Simulation summary

* KNaPb2O3 (potassium sodium lead oxide) (space group C2, no. 5): DFT (r2SCAN) unit-cell volume 544.3 Å³, number of atoms in the cell 28
* La3AlC (space group Pm-3m): OFR2 unit-cell volume 137.9 Å³, number of formula units Z 1
* SnCSi4 (space group P1, no. 1): PET-OMAD-S (machine-learned potential) cell volume 215.5 Å³, number of formula units Z 2, volume per atom 17.96 Å³
* Zr3Fe2Cu (space group P4/mmm): EAM (force field) conventional cell volume (6 atoms) 94.95 Å³, volume per atom 15.82 Å³
* Ti-Ta-Al compound Ti3TaAl8 (space group Imm2, no. 44): DFT (r2SCAN) volume of the unit cell 377.8 Å³, number of formula units Z 2
* In6NP4As (space group R3): GFN1-xTB (tight binding) cell volume (hexagonal axes) 898.1 Å³, number of atoms in the cell 36
* V2BaAs2O11 (space group R-3m, no. 166): r2SCAN+D3(BJ) unit cell volume (hexagonal axes) 671.0 Å³, number of atoms in the cell 48
* WTiO4 (tungsten titanium oxide) (space group Pnc2, no. 30): PET-OMAD-S (machine-learned potential) volume of the unit cell 128.7 Å³, number of formula units Z 2
* Ba3WP4 (barium tungsten phosphide) (space group Pbca, no. 61): r2SCAN+rVV10 unit cell volume 2046 Å³, number of formula units Z 8
* Au2Sr4AsP (space group P2/m, no. 10): DFT (PBEsol) volume of the conventional unit cell 243.8 Å³, number of atoms in the cell 8
* NaCuS (sodium copper sulfide) (space group P4/nmm, no. 129): DFT (r2SCAN) unit cell volume (6 atoms) 99.36 Å³
* Ta4MoWCo2 (space group P4/mmm): CHGNet 0.3.0 (machine-learned potential) volume of the unit cell (8 atoms) 127.6 Å³, volume per atom 15.95 Å³
* Nb14SnSb (niobium tin antimonide) (space group Cmmm, no. 65): DFT (r2SCAN) unit cell volume (32 atoms) 588.2 Å³
* Y-Co-Ag compound YCo2Ag (space group P4/mmm, no. 123): DFT (PBEsol) cell volume V (Z = 1) 61.13 Å³, volume per atom 15.28 Å³
* W2GeC (space group P63/mmc, no. 194): hybrid DFT (HSE06) conventional cell volume (8 atoms) 105.4 Å³
* K5VI8 (potassium vanadium iodide) (space group Cmmm, no. 65): r2SCAN+U+rVV10 unit cell volume (Z = 2) 1294 Å³